Calculated properties

According to r²SCAN, NiVZn$_2$ (P4mm) has a volume of the unit cell of 51.04 Å³, a number of atoms in the cell of 4 and a volume per atom of 12.76 Å³.

At the r²SCAN+rVV10 level, CaN4 (I41/amd) shows a volume of the unit cell (Z = 4) of 299.0 Å³.

According to GGA-PBEsol, Ge$_2$SnTe$_3$ (Cm) has a volume of the unit cell of 335.1 Å³, a number of formula units Z of 2 and a volume per atom of 27.92 Å³.

According to LDA, wurtzite ZnO (P63mc) has a volume of the unit cell (4 atoms) of 46.07 Å³.

At the r²SCAN+rVV10 level, BaCsMnS$_4$ (P2$_1$/m) shows a volume of the unit cell (14 atoms) of 402.9 Å³.

According to MACE-MPA-0 (machine-learned potential), CuIn$_2$LaSi (Imm2) (remark: doubtful: it relaxed to a cell whose proportions differ from the given one's by over 8%) has a volume of the unit cell of 224.6 Å³, a number of atoms in the cell of 10 and a volume per atom of 22.46 Å³.

At the r²SCAN level, Au$_6$Ca$_5$Zn (Immm) shows a volume of the unit cell of 531.6 Å³ and a number of formula units Z of 2.

According to GGA-PBEsol, Au$_4$In$_7$Sb (Amm2) has a volume of the unit cell (Z = 2) of 564.8 Å³ and a volume per atom of 23.53 Å³.

According to GGA-PBEsol, HfN$_2$Zr$_2$ (Immm) has a volume of the unit cell (Z = 2) of 140.9 Å³.

At the BEEF-vdW level, YPt2Ag (I4/mmm) shows a volume of the unit cell of 151.2 Å³ and a number of formula units Z of 2.

According to r²SCAN+rVV10, C$_{26}$H$_{20}$Eu$_2$N$_4$O$_{18}$ (P-1) has a volume of the unit cell (70 atoms) of 704.9 Å³ and a volume per atom of 10.07 Å³.

According to PET-OMAD-S (machine-learned potential), NbO2 (Pbcn) has a volume of the unit cell of 139.4 Å³ and a number of formula units Z of 4.

At the r²SCAN level, Ca$_2$Os$_3$Rh (P6$_3$/mmc) shows a volume of the unit cell (12 atoms) of 212.8 Å³.

At the HSEsol level, Ca$_8$GeP$_2$Sn (I4/mmm) shows a volume of the unit cell of 698.4 Å³ and a number of formula units Z of 2.

At the PET-MAD-S 1.6 (machine-learned potential) level, AgIr$_8$La$_3$ (R3m) shows a volume of the unit cell (hexagonal axes) of 672.3 Å³, a number of formula units Z of 3 and a volume per atom of 18.68 Å³.

At the SevenNet-l3i5 (machine-learned potential) level, Au$_2$Co$_3$Mn$_2$NNi (Fmm2) shows a volume of the unit cell (36 atoms) of 450.5 Å³.